Computed values

- La₂Ga₂Al [C2/m]: r²SCAN density of electronic states at ε_F 0.46 per eV per atom
- Fe₈Ge [I4/mmm]: r²SCAN density of electronic states at ε_F 0.69 per eV per atom
- Zn₂MnAl₃S₈ [R3̄m]: r²SCAN density of electronic states at ε_F 0.16 per eV per atom
- Ta₄V₂C₃S₃ [C2/c]: r²SCAN density of electronic states at ε_F 0.37 per eV per atom